DFT results

crystal, space group, functional, result
W2C (ditungsten carbide), "P4/nmm, no. 129", revTPSS, volume of the unit cell (Z = 2) 72.54 Å³; volume per atom 12.09 Å³
Ag1 Bi1 S1 Se1, "P63mc, no. 186", r2SCAN+rVV10, volume of the unit cell (Z = 2) 206.2 Å³; volume per atom 25.78 Å³
Ge1 N4 Sn1 Zn2, "Pmn21, no. 31", r2SCAN meta-GGA, conventional cell volume (16 atoms) 197.3 Å³
Cu1 La4 Ru1, "Cmmm, no. 65", PET-OMat-S (machine-learned potential), volume of the unit cell (Z = 2) 404.4 Å³
ScInAl4N6, Cm, rev-vdW-DF2, conventional cell volume 286.1 Å³; number of formula units Z 2; volume per atom 11.92 Å³
Hg2 S1 Se1, "P1, no. 1", rVV10, volume of the unit cell 316.6 Å³; number of formula units Z 3
AlIn2N3, Imm2, PET-MAD-S 1.6+D3(BJ) (machine-learned potential), unit cell volume 162.3 Å³; number of formula units Z 2
Hg3 S1 Se2, "I-4m2, no. 119", Stillinger-Weber (force field), unit-cell volume 325.1 Å³; number of atoms in the cell 12
Ti2Pt2SiGe, P-4m2, r2SCAN meta-GGA, volume of the unit cell 103.2 Å³; number of atoms in the cell 6; volume per atom 17.20 Å³
Al5 Ra3, "P63/mmc, no. 194", r2SCAN meta-GGA, conventional cell volume (16 atoms) 514.4 Å³
In2AlAs3, Cmcm, r2SCAN meta-GGA, unit cell volume 516.7 Å³; number of atoms in the cell 24; volume per atom 21.53 Å³
In2 S1 Se2, "Cm, no. 8", r2SCAN+D3(BJ), cell volume V 522.9 Å³; number of formula units Z 4
B2 K1 O6 Sb1, "Cc, no. 9", r2SCAN meta-GGA, cell volume 492.8 Å³; number of atoms in the cell 40; volume per atom 12.32 Å³
Bi1 Cd1 Cs1 Te3, "Cmcm, no. 63", r2SCAN+rVV10, volume of the unit cell 906.0 Å³; number of atoms in the cell 24
As2 Sb1 Te3, "P-3m1, no. 164", r2SCAN+rVV10, volume of the conventional unit cell 343.3 Å³; number of formula units Z 2; volume per atom 28.61 Å³
Rb4ZrTiP4, I222, r2SCAN meta-GGA, cell volume V 667.5 Å³; number of atoms in the cell 20